| compound | symmetry | functional | states at the Fermi level per eV per atom of its element (Ba 5d) | states at the Fermi level per eV per atom of its element (Mn 3d) | states at the Fermi level per eV per atom of its element (Pd 4d) | states at the Fermi level per eV per atom of its element (Sb 5s) | states at the Fermi level per eV per atom of its element (Sb 5p) |
|---|---|---|---|---|---|---|---|
| Ba2MnPd3Sb4 | P-4m2 | r²SCAN+rVV10 | 0.26 | 0.30 | 0.30 | 0.034 | 0.43 |